Calculated properties

NbVN [P4/nmm, No. 129]
functional: HSE06
unit cell volume (6 atoms): 68.50 Å³

VGaSn [Pnma, No. 62]
functional: r²SCAN
unit cell volume: 228.2 Å³
number of formula units Z: 4